With r2SCAN+rVV10, we obtain for CeAuI₆ (space group P1̄) an energy above the convex hull of 84 meV/atom, a cohesive energy of 2.88 eV per atom, a density of states at the Fermi level of 0.36 per eV per atom, a Sommerfeld constant without mass enhancement of 6.80 mJ/(mol K²), a density of 5.58 g/cm³ and an energy of formation including the spin-orbit interaction of -0.765 eV per atom.